{"formula": "SrMgPt2Ga", "sg": "I-4m2, #119", "xc": "r²SCAN", "remark": "metallic, and in good metals electrons carry most of the heat", "B/G": 3.22, "longitudinal sound velocity vL [km s⁻¹]": 3.72, "transverse elastic wave velocity vt [km s⁻¹]": 1.74, "mean sound speed [km s⁻¹]": 1.96, "ΘD [K]": 213, "minimum lattice thermal conductivity κ_min [W m-1 K-1]": 0.53}
{"formula": "kappa-phase Zr9Mo4B", "xc": "r²SCAN", "remark": "metallic, and in good metals electrons carry most of the heat", "B/G": 2.85, "longitudinal sound velocity vL [km s⁻¹]": 5.23, "transverse elastic wave velocity vt [km s⁻¹]": 2.56, "mean sound speed [km s⁻¹]": 2.87, "ΘD [K]": 316, "minimum lattice thermal conductivity κ_min [W m-1 K-1]": 0.79}
{"formula": "La2Pd4AlSi3", "sg": "P-4m2, #115", "xc": "r²SCAN", "remark": "metallic, and in good metals electrons carry most of the heat", "B/G": 2.70, "longitudinal sound velocity vL [km s⁻¹]": 5.06, "transverse elastic wave velocity vt [km s⁻¹]": 2.52, "mean sound speed [km s⁻¹]": 2.82, "ΘD [K]": 317, "minimum lattice thermal conductivity κ_min [W m-1 K-1]": 0.80}
{"formula": "W2RhB2", "sg": "Immm, #71", "xc": "r²SCAN", "remark": "metallic, and in good metals electrons carry most of the heat", "B/G": 1.86, "longitudinal sound velocity vL [km s⁻¹]": 6.29, "transverse elastic wave velocity vt [km s⁻¹]": 3.52, "mean sound speed [km s⁻¹]": 3.92, "ΘD [K]": 523, "minimum lattice thermal conductivity κ_min [W m-1 K-1]": 1.5}
{"formula": "Y6SbTe3Se2", "sg": "C2/m, #12", "xc": "r2SCAN+rVV10", "remark": "metallic, and in good metals electrons carry most of the heat", "B/G": 2.01, "longitudinal sound velocity vL [km s⁻¹]": 4.42, "transverse elastic wave velocity vt [km s⁻¹]": 2.42, "mean sound speed [km s⁻¹]": 2.69, "ΘD [K]": 267, "minimum lattice thermal conductivity κ_min [W m-1 K-1]": 0.57}
{"formula": "Ba2Mg", "sg": "P4/mmm, #123", "xc": "r²SCAN", "remark": "metallic, and in good metals electrons carry most of the heat", "B/G": 1.49, "longitudinal sound velocity vL [km s⁻¹]": 2.60, "transverse elastic wave velocity vt [km s⁻¹]": 1.55, "mean sound speed [km s⁻¹]": 1.71, "ΘD [K]": 138, "minimum lattice thermal conductivity κ_min [W m-1 K-1]": 0.23}
{"formula": "Sr8Mg2Ag", "sg": "C2/m, #12", "xc": "r²SCAN", "remark": "metallic, and in good metals electrons carry most of the heat", "B/G": 2.22, "longitudinal sound velocity vL [km s⁻¹]": 2.93, "transverse elastic wave velocity vt [km s⁻¹]": 1.56, "mean sound speed [km s⁻¹]": 1.74, "ΘD [K]": 147, "minimum lattice thermal conductivity κ_min [W m-1 K-1]": 0.27}
{"formula": "Eu5Si3H", "sg": "I422", "xc": "r²SCAN", "remark": "metallic, and in good metals electrons carry most of the heat", "B/G": 1.46, "longitudinal sound velocity vL [km s⁻¹]": 3.66, "transverse elastic wave velocity vt [km s⁻¹]": 2.19, "mean sound speed [km s⁻¹]": 2.42, "ΘD [K]": 246, "minimum lattice thermal conductivity κ_min [W m-1 K-1]": 0.52}
{"formula": "LiLa2ReO6", "sg": "P21/c", "xc": "r²SCAN", "B/G": 2.08, "longitudinal sound velocity vL [km s⁻¹]": 4.81, "transverse elastic wave velocity vt [km s⁻¹]": 2.61, "mean sound speed [km s⁻¹]": 2.91, "ΘD [K]": 373, "minimum lattice thermal conductivity κ_min [W m-1 K-1]": 1.0}
{"formula": "Cs2CeSc2Se6", "sg": "C2/m, #12", "xc": "r2SCAN+rVV10", "B/G": 1.89, "longitudinal sound velocity vL [km s⁻¹]": 3.57, "transverse elastic wave velocity vt [km s⁻¹]": 1.99, "mean sound speed [km s⁻¹]": 2.22, "ΘD [K]": 208, "minimum lattice thermal conductivity κ_min [W m-1 K-1]": 0.42}
{"formula": "Ba2MgSnS5", "sg": "Cmc21", "xc": "r2SCAN+rVV10", "B/G": 2.02, "longitudinal sound velocity vL [km s⁻¹]": 4.11, "transverse elastic wave velocity vt [km s⁻¹]": 2.24, "mean sound speed [km s⁻¹]": 2.50, "ΘD [K]": 252, "minimum lattice thermal conductivity κ_min [W m-1 K-1]": 0.55}
{"formula": "SrRh2Zn2B", "sg": "P4/mmm, #123", "xc": "r²SCAN", "remark": "metallic, and in good metals electrons carry most of the heat", "B/G": 1.62, "longitudinal sound velocity vL [km s⁻¹]": 5.25, "transverse elastic wave velocity vt [km s⁻¹]": 3.06, "mean sound speed [km s⁻¹]": 3.39, "ΘD [K]": 396, "minimum lattice thermal conductivity κ_min [W m-1 K-1]": 0.97}
{"formula": "RbLaMo2O8", "sg": "P4/nnc, #126", "xc": "r²SCAN", "B/G": 1.62, "longitudinal sound velocity vL [km s⁻¹]": 4.20, "transverse elastic wave velocity vt [km s⁻¹]": 2.44, "mean sound speed [km s⁻¹]": 2.71, "ΘD [K]": 317, "minimum lattice thermal conductivity κ_min [W m-1 K-1]": 0.78}
{"formula": "La2C2F", "sg": "C2/c, #15", "xc": "r²SCAN", "remark": "metallic, and in good metals electrons carry most of the heat", "B/G": 2.17, "longitudinal sound velocity vL [km s⁻¹]": 4.15, "transverse elastic wave velocity vt [km s⁻¹]": 2.21, "mean sound speed [km s⁻¹]": 2.47, "ΘD [K]": 275, "minimum lattice thermal conductivity κ_min [W m-1 K-1]": 0.66}
{"formula": "La2Mg4RhCu", "sg": "Amm2, #38", "xc": "r²SCAN", "remark": "metallic, and in good metals electrons carry most of the heat", "B/G": 2.13, "longitudinal sound velocity vL [km s⁻¹]": 4.15, "transverse elastic wave velocity vt [km s⁻¹]": 2.23, "mean sound speed [km s⁻¹]": 2.49, "ΘD [K]": 260, "minimum lattice thermal conductivity κ_min [W m-1 K-1]": 0.59}
{"formula": "C10H10N8", "sg": "P21/c", "xc": "r2SCAN+rVV10", "B/G": 1.78, "longitudinal sound velocity vL [km s⁻¹]": 4.32, "transverse elastic wave velocity vt [km s⁻¹]": 2.45, "mean sound speed [km s⁻¹]": 2.72, "ΘD [K]": 387, "minimum lattice thermal conductivity κ_min [W m-1 K-1]": 1.2}